First-principles data

We ran r²SCAN+rVV10 on Pb2O3 (space group No. 148) and found that its lead phonon band centre is 109 cm-1 and its oxygen phonon band centre is 352 cm-1.

When SrCaZnSbP (space group No. 36) is calculated with r²SCAN+rVV10, the strontium phonon band centre is 113 cm-1, the calcium phonon band centre is 149 cm-1, the zinc phonon band centre is 143 cm-1, the antimony phonon band centre is 107 cm-1 and the phosphorus phonon band centre is 231 cm-1.

We ran r²SCAN+U on La7Mo7O30 (space group No. 148) and found that its lanthanum phonon band centre is 121 cm-1, its molybdenum phonon band centre is 271 cm-1 and its oxygen phonon band centre is 423 cm-1.

We ran r2SCAN on half-Heusler TiCoSb (space group No. 216) and found that its titanium phonon band centre is 238 cm-1, its cobalt phonon band centre is 230 cm-1 and its antimony phonon band centre is 164 cm-1.

We ran r2SCAN on Zr5Pt3 (space group P63/mcm) and found that its zirconium phonon band centre is 139 cm-1 and its platinum phonon band centre is 83 cm-1.

When β-Li2SO4 (space group No. 14) is calculated with r2SCAN, the lithium phonon band centre is 405 cm-1, the sulfur phonon band centre is 691 cm-1 and the oxygen phonon band centre is 512 cm-1.

When full-Heusler Ru2ZrSn is calculated with r2SCAN, the ruthenium phonon band centre is 177 cm-1, the zirconium phonon band centre is 193 cm-1 and the tin phonon band centre is 159 cm-1.

We ran r2SCAN on CuMg14AlO16 (space group Pmmm) and found that its copper phonon band centre is 126 cm-1, its magnesium phonon band centre is 347 cm-1, its aluminum phonon band centre is 380 cm-1 and its oxygen phonon band centre is 445 cm-1.

When AuScS2 (space group No. 166) is calculated with r2SCAN, the gold phonon band centre is 68 cm-1, the scandium phonon band centre is 207 cm-1 and the sulfur phonon band centre is 266 cm-1.

We ran r²SCAN+rVV10 on Ga3AsTeSe2 (space group Cm) and found that its gallium phonon band centre is 171 cm-1, its arsenic phonon band centre is 185 cm-1, its tellurium phonon band centre is 116 cm-1 and its selenium phonon band centre is 142 cm-1.

When SrCrO4 (space group I41/a) is calculated with r2SCAN, the strontium phonon band centre is 124 cm-1, the chromium phonon band centre is 447 cm-1 and the oxygen phonon band centre is 435 cm-1.